rock-salt ZrN (Fm-3m)
functional: rVV10
unit cell volume (Z = 4): 99.16 Å³

rhombohedral YTlSe₂ (#166)
functional: PET-OMAD-S (machine-learned potential)
unit cell volume (hexagonal axes): 333.4 Å³
number of atoms in the cell: 12
volume per atom: 27.78 Å³